1. InSe3 in P1: r2SCAN+rVV10 and r2SCAN (remark: signs depend on the cell's orientation) piezoelectric constant d21 0.3 pC/N, piezoelectric constant d22 -12.5 pC/N, piezoelectric constant d23 8.6 pC/N, piezoelectric constant d24 0.8 pC/N, piezoelectric constant d25 -5.6 pC/N, piezoelectric constant d26 -9.2 pC/N
2. LiZrCoSi in No. 216: DFT (PBEsol) wavenumber of the lowest-lying optical phonon at the Brillouin zone centre (negative if imaginary) 229.0 cm^-1, average high-frequency dielectric constant 19.69, isotropically averaged refractive index n(λ → ∞) 4.437, Δn (n<sub>e</sub> − n<sub>o</sub>) 0.000